First-principles data

| crystal | symmetry | method | real part of the dielectric constant at a wavelength of 633 nm | imaginary dielectric function ε_2(633 nm) |
|---|---|---|---|---|
| AgAuBi | No. 216 | DFT (r2SCAN) | 13 | 9.9 |
| Ge4Pd4Zr3 | No. 71 | DFT (r2SCAN) | 6.3 | 19 |
| B2CCo2La | No. 139 | DFT (r2SCAN) | -0.97 | 24 |
| CoPd3 | I4/mmm | DFT (r2SCAN) | -14 | 24 |